First-principles data

With r2SCAN+rVV10, we obtain for Al3SbTe3 (Pmm2) a unit-cell volume (Z = 1) of 218.5 Å³.
With DFT-HSE06, we obtain for NbAl4 (I4/m) a cell volume of 161.3 Å³ and a number of atoms in the cell of 10.